Computed values

Compound  Method  Result
Co2MnSi(110)/LiBr(110) junction, fit 2  r2SCAN+rVV10  shortest distance across 2.58 Å; interface dipole 0.899 eV
SiTe2(0001)/rhombohedral Ga2O3(0001) junction  r2SCAN+rVV10  shortest distance across 2.99 Å; interface dipole -0.92 eV
SiO2(100) [P41212]/AlGaAs2(100) [zincblende (110)] junction  r2SCAN+rVV10  shortest distance across 1.77 Å
Cu3Au(100)/BeAl2O4(101) junction, fit 2  r2SCAN+rVV10  shortest distance across 1.92 Å; interface dipole 0.586 eV
HfSiO4(101)/cubic C(100) junction  r2SCAN+rVV10  shortest distance across 1.43 Å
WSi2(110)/LaNbO4(010) junction  r2SCAN+rVV10  shortest distance across 1.77 Å; interface dipole 1.01 eV
Ti2Se(100)/HgCdTe2(100) [zincblende (110)] junction  r2SCAN+rVV10  shortest distance across 2.69 Å; interface dipole -0.441 eV
cubic TaN(100)/Er2O2Se(01-11) junction  r2SCAN+rVV10  shortest distance across 2.17 Å; interface dipole -0.0925 eV
Ti2GaC(0001)/trigonal SiO2(10-10) junction  r2SCAN+rVV10  shortest distance across 1.99 Å
Ti(0001)/CdZnTe2(100) [zincblende (110)] junction, fit 2  r2SCAN+rVV10  shortest distance across 2.62 Å; interface dipole 0.446 eV
Ta4AlC3(0001)/Bi2Al4O9(100) junction  r2SCAN+rVV10  shortest distance across 2.71 Å; interface dipole 0.743 eV
Ti8C5(0001)/InBr(010) junction  r2SCAN+rVV10  shortest distance across 2.53 Å; interface dipole 0.78 eV
Pb2ZrTiO6(100) [perovskite (110)]/Sr2Ta2O7(010) junction  r2SCAN+rVV10  shortest distance across 2.38 Å
MgGeP2(101)/MgGeAs2(101) junction, fit 2  r2SCAN+rVV10  shortest distance across 2.44 Å
Pt2B(0001)/Si2N2O(010) junction  r2SCAN+rVV10  shortest distance across 2.08 Å; interface dipole -0.373 eV
Sr(0001)/Ba3As2O8(0001) junction  r2SCAN+rVV10  shortest distance across 2.50 Å; interface dipole 2.57 eV